DFT results

Pt₂Se₃S [No. 12] by rev-vdW-DF2 => unit cell volume 480.0 Å³, number of formula units Z 4, volume per atom 20.00 Å³
WMoN [No. 10] by r2SCAN meta-GGA => unit cell volume 72.03 Å³, number of atoms in the cell 6
DyMn₈Si [No. 63] by r2SCAN meta-GGA => unit cell volume 646.8 Å³, number of formula units Z 4
Li2RhCdIn [R3m] by r2SCAN+rVV10 => unit cell volume (hexagonal axes) 248.2 Å³, number of atoms in the cell 15, volume per atom 16.55 Å³
SnCl₄ [No. 13] by SevenNet-0+D3(BJ) (machine-learned potential) => unit cell volume 269.0 Å³, number of atoms in the cell 10
NiC₄O₄·6H₂O [No. 14] by r2SCAN+U+rVV10 => unit cell volume (54 atoms) 450.4 Å³, volume per atom 8.340 Å³
Co₂CuAl₃ [No. 123] by DFT-LDA => unit cell volume (Z = 1) 68.26 Å³
SiW [No. 129] by PET-OMat-S (machine-learned potential) => unit cell volume 56.99 Å³, number of formula units Z 2
Hf₅Mn₃ [No. 123] by vdW-DF3-opt1 => unit cell volume (8 atoms) 134.1 Å³, volume per atom 16.76 Å³
Sc₂Te₂ClBr [No. 8] by r2SCAN+D3(BJ) => unit cell volume 402.6 Å³, number of atoms in the cell 12
WSBr [No. 216] by PET-OMat-S (machine-learned potential) => unit cell volume (Z = 16) 1032 Å³
SrTiO₃ [No. 148] by r2SCAN+D3(BJ)-ATM => unit cell volume (hexagonal axes, 30 atoms) 393.5 Å³
CuTa₃O₈ [No. 12] by r2SCAN+rVV10 => unit cell volume (24 atoms) 408.5 Å³
ZnWO4 [P2/c] by r2SCAN meta-GGA => unit cell volume 131.5 Å³, number of formula units Z 2
Nb₆PdPt [No. 200] by r2SCAN meta-GGA => unit cell volume (8 atoms) 138.4 Å³
WAlB₄ [No. 191] by r2SCAN meta-GGA => unit cell volume 51.75 Å³, number of formula units Z 1